Simulation summary

| formula | space group | system | theory | remark | result |
|---|---|---|---|---|---|
| SnSiS₃ (010) | P2₁/c | Sn termination above S and S | r2SCAN+rVV10 | - | out-of-plane displacement of outer tin atoms (positive away from the slab centre) -0.62 Å |
| LaAg2Ga2 | I4/mmm | - | DFT (r2SCAN) | - | D(E_F) 0.47 per eV per atom |
| AcLaTl₂Te₃Se | C2/m | biaxial ε_∥ = +0.5%, (001) plane | PBE0 | - | computed direct band gap 2.707 eV |
| SrMgCu2Ge2 | P-3m1 | - | DFT (r2SCAN) | - | D(E_F) 0.40 per eV per atom |
| FeBi2F8 | C2/m | (010) surface, 3.7 Å film | DFT-PBEsol | - | surface formation energy 0.35 J m⁻² |
| KW₃Cl₉ | P3̄1m | - | r2SCAN+U | - | maximum phonon wavenumber 338 1/cm; first moment of the normalized phonon density of states 175 1/cm; Debye temperature from the mean lattice vibrational frequency 336 K; maximum phonon gap width Δω_max 89 1/cm; zero-point energy 32.6 meV per atom; c_V(298 K) 0.331 J/(g K) |
| C₈H₁₆N₂O₈S₂ | P1̄ | - | r2SCAN+rVV10 | - | hole eff. mass (3° from a) 6.8 m₀; hole mass m_h at 24 degrees from [011̄] 44 m₀ |
| GaAl₃P₃Sb | Pmm2 | - | DFT (r2SCAN) | - | softest optical mode frequency at q = 0 (negative if unstable) 72.58 1/cm |
| CsScThBTe2 | P3m1 | - | DFT (r2SCAN) | - | modulus of elasticity in shear 22 GPa; E 57 GPa |
| a-Al₂O₃ | - | B in an interstitial position | hybrid DFT (HSE06) | this method missed its lab check; a learned potential made the glass; only 2 of 6 sites gave a value | standard deviation over sites of the vertical charge transition level above the VBM, charge +2 to +1 0.19 eV |
| Cs₃SmTb₂Te₆ | C2/m | - | r2SCAN+rVV10 shifted to the HSE06 gap | - | zero-frequency electronic refractive index 2.48; electronic contribution to the dielectric constant 6.14; n at 589 nm 2.78; optical birefringence (λ → ∞) 0.119; Δn(589 nm) 0.227; direct absorption edge (α = 1 μm⁻¹) 2.73 eV |
| monoclinic disilver carbonate | - | shear strain of +2.25% between the [001] and [010] directions | DFT-PBEsol | - | softest optical mode frequency at q = 0 (negative if unstable) 16.97 1/cm |
| Mg₃TeSe₂ (010) | Cc | MgTeSe termination above Mg, from the bulk band edges | r2SCAN+rVV10 | - | VBM depth below vacuum 6.35 eV |
| strontium trisulfide (SrS₃) | P4̄2₁m | (100) face, S termination above SrS, from the bulk band edges | DFT (r2SCAN) | - | surface EA 3.95 eV |
| lead(II) metavanadate (PbV₂O₆) | C2/m | p-type conduction | HSE06+SOC | - | Seebeck coefficient S at T = 900 K and doping concentration 1e+18 cm⁻³ 800 μV/K; Seebeck coefficient S at T = 900 K and doping concentration 1e+19 cm⁻³ 602 μV/K; Seebeck coefficient S at T = 900 K and doping concentration 1e+20 cm⁻³ 403 μV/K; Seebeck coefficient S at T = 900 K and doping concentration 1e+21 cm⁻³ 204 μV/K |
| Co₂PtNi | P4/mmm | biaxial ε_∥ = -0.8%, (001) plane | OFR2 | - | net spin moment 1.16 Bohr magnetons per atom |
| Sr₂Pd₆AuGe | C2/m | - | DFT (r2SCAN) | - | V_zz at the Sr nucleus 1.28 ×10²¹ V/m²; Sr quadrupolar asymmetry parameter η_Q 0.05; magnitude of C_Q(Sr) 9.46 MHz; highest zero-field quadrupole resonance frequency of the Sr nuclei 1.58 MHz; V_zz at the Ge nucleus -12.6 ×10²¹ V/m²; Ge quadrupolar asymmetry parameter η_Q 0.25 |
| KLu(CO₃)₂ | C2/c | - | DFT (r2SCAN) | - | distance to the convex hull 0.0 meV per atom; cohesive energy (E_coh) 6.04 eV per atom; theoretical density 4.41 g cm⁻³ |
| Na₂ZnPo₂ | Ibam | - | r2SCAN shifted to the HSE06 gap+SOC | - | computed absorption threshold measured from the band-gap energy 0.19 eV; direct absorption edge (α = 10 μm⁻¹) 1.88 eV; direct-transition absorption coefficient α(589 nm) 13 per μm; ideal solar cell efficiency for a 0.5 μm thick absorber with direct absorption only 24.9 % |
| film of P6₃/mmc Ti₂AlN(0001) on Pnna GeAsSe(001) | - | - | r2SCAN+rVV10 | - | shortest film–substrate distance 2.43 Å; interface dipole potential step ΔV -0.05 eV |
| Zr₃Ni₄Bi₂Sb₂ | I4̄2m | - | DFT (r2SCAN) | without LO-TO splitting | maximum zone-center phonon frequency (no LO-TO splitting) 236 1/cm |
| ZnSe₃O₉ | Cc | - | hybrid DFT (HSE06) | - | computed smallest direct band-gap energy E_g,dir 4.97 eV; computed band gap with SOC 4.84 eV |
| BaAs₃ | C2/m | - | r2SCAN+SOC | The undoped crystal's own electrons and holes change the coefficient by 10 μV/K or more up to 10²⁰ per cm³ at 300 K, up to 10²⁰ at 600 K and up to 10²⁰ at 900 K, and the second set's often at heavier doping and lower temperature too. Those values, of which some even have their sign reversed, hang on the overlap, and on giving electrons and holes the same relaxation time. r2SCAN can close a real gap | intrinsic conductivity normalised by the scattering time τ along the axis of highest σ at 300 K 27 ×10¹⁸ per Ω m s; intrinsic conductivity normalised by the scattering time τ along the axis of highest σ at 600 K 33 ×10¹⁸ per Ω m s; intrinsic conductivity normalised by the scattering time τ along the axis of highest σ at 900 K 42 ×10¹⁸ per Ω m s; σ_2/τ (undoped, 300 K) 10 ×10¹⁸ per Ω m s; σ_2/τ (undoped, 600 K) 13 ×10¹⁸ per Ω m s; σ_2/τ (undoped, 900 K) 16 ×10¹⁸ per Ω m s |
| YbNiGa₂ | Cmcm | - | DFT (r2SCAN) | One compound that might be among its lowest competing phases, Yb2Ni5Ga5 (structure by analogy, space group Pm, with 36 atoms in its primitive cell), went uncalculated, so the energy above the hull may be too low | distance to the convex hull 0.0 meV per atom |
| K₂NaMgF₆ | Fm3̄m | - | DFT (r2SCAN) | - | reflectivity (450 nm) 1 %; reflectivity (550 nm) 0.0 %; reflectivity (633 nm) 0.0 %; reflectivity (650 nm) 1 % |
| SrNpO₃ | Imma | - | r2SCAN+U | - | mean atomic volume 16.1 Å3/atom |
| In₃C₂ | R3̄m | - | DFT (r2SCAN) | - | softest optical mode frequency at q = 0 (negative if unstable) 56.38 1/cm |
| CoIr2In3 | P-3m1 | - | HSEsol | - | electronic density of states near the Fermi level (within about 0.2 eV) 0.298 states/eV per atom; degree of spin polarisation around E_F 29.32 %; max. atomic spin moment m_s 1.784 Bohr magnetons |
| TaNbO₂I₄ (100) | P1 | - | r2SCAN+rVV10 | - | surface formation energy 0.14 J m⁻² |
| YRhAg | P63/mmc | - | DFT (r2SCAN) | - | ε_2 at 3 eV excluding the intraband (Drude) term 13; ε_2 at 5 eV excluding the intraband (Drude) term 3.7 |
| CsTmZnTe₃ | Cmcm | Zr substitutional on Tm | r2SCAN+rVV10 with HSE06 band edges | 4f levels left out | (0/+1) defect level above the top of the valence band 1.14 eV; (0/+1) defect level below the bottom of the conduction band 0.95 eV; (-1/0) defect level above the top of the valence band 1.86 eV; (-1/0) defect level below the bottom of the conduction band 0.23 eV |
| Tl₄MnSnF₁₂ | R3̄m | at 2 gigapascals | DFT-PBEsol | - | mean atomic volume 16.0 Å3/atom |